{"compound": "monoclinic Zr3TaSe8", "space_group": "P2/m, #10", "method": "r2SCAN+rVV10", "unit-cell volume [Å³]": 302.4, "number of formula units Z": 1}
{"compound": "rhombohedral BaAmCl6", "space_group": "R-3, #148", "method": "r2SCAN+rVV10", "unit cell volume (hexagonal axes) [Å³]": 757.2, "number of atoms in the cell": 24}
{"compound": "orthorhombic SnGeO4", "space_group": "P21212, #18", "method": "DFT (PBE)", "unit cell volume [Å³]": 131.2, "number of atoms in the cell": 12}
{"compound": "rhombohedral In6AlP5As2", "space_group": "R3m, #160", "method": "GFN1-xTB (tight binding)", "unit cell volume (hexagonal axes, Z = 3) [Å³]": 1089, "volume per atom [Å³]": 25.92}
{"compound": "rhombohedral Ni3CoO6", "space_group": "R-3, #148", "method": "r2SCAN meta-GGA", "cell volume (hexagonal axes, Z = 6) [Å³]": 529.8, "volume per atom [Å³]": 8.830}
{"compound": "orthorhombic AlBNAs", "space_group": "Pmm2, #25", "method": "DFT (PBE)", "volume of the conventional unit cell [Å³]": 49.80, "number of formula units Z": 1}
{"compound": "orthorhombic Co3Ge", "space_group": "Cmcm, #63", "method": "r2SCAN meta-GGA", "unit cell volume (Z = 4) [Å³]": 180.6}
{"compound": "hexagonal GaP", "space_group": "P63/mmc, #194", "method": "optB88-vdW", "cell volume V [Å³]": 99.75, "number of atoms in the cell": 4}
{"compound": "rhombohedral Ba8La15SbO32", "space_group": "R-3m, #166", "method": "HSE06 hybrid DFT", "unit cell volume (hexagonal axes) [Å³]": 3410, "number of formula units Z": 3}
{"compound": "orthorhombic CaBi2SiO6", "space_group": "Pnma, #62", "method": "r2SCAN meta-GGA", "conventional cell volume (40 atoms) [Å³]": 601.2}
{"compound": "rhombohedral Tl4CdF6", "space_group": "R-3c, #167", "method": "r2SCAN meta-GGA", "unit cell volume (hexagonal axes) [Å³]": 1290, "number of atoms in the cell": 66}
{"compound": "rhombohedral V2Mo3", "space_group": "R-3m, #166", "method": "DFT (PBEsol)", "unit cell volume (hexagonal axes) [Å³]": 214.8, "number of formula units Z": 3}
{"compound": "Ba2PVN4", "space_group": "P4mm", "method": "DFT (PBEsol)", "cell volume V [Å³]": 117.7, "number of atoms in the cell": 8}
{"compound": "rock-salt GeTe", "method": "DFT-LDA", "cell volume V [Å³]": 201.0, "number of formula units Z": 4}
{"compound": "hexagonal Na2SeS", "space_group": "P63mc, #186", "method": "SOGGA11-X", "conventional cell volume [Å³]": 194.1, "number of formula units Z": 2}
{"compound": "trigonal Cd3Se2Te", "space_group": "P3m1, #156", "method": "bond-order (force field)", "conventional cell volume (6 atoms) [Å³]": 177.3}